Calculations on orthorhombic TiAuB (space group Cmcm, no. 63) with HSE06 hybrid DFT yield a conventional cell volume (12 atoms) of 150.0 Å³ and a volume per atom of 12.50 Å³. Calculations on Bi3GaO (space group Pm-3m) with vdW-DF3-opt1 yield a conventional cell volume of 121.9 Å³, a number of atoms in the cell of 5 and a volume per atom of 24.37 Å³.